Simulation summary

hexagonal RhGa₂Al₆ (space group P6̄2m, no. 189) / r²SCAN / absorption of a small sphere in water (400 to 700 nm) 7.2 μm²/μm³ / absorption of a small sphere in water (700 to 1350 nm) 3.1 μm²/μm³
Ca2Pt7GaSi3 (space group I-4m2) / r²SCAN / states at Fermi level with spin-orbit coupling 0.24 per eV per atom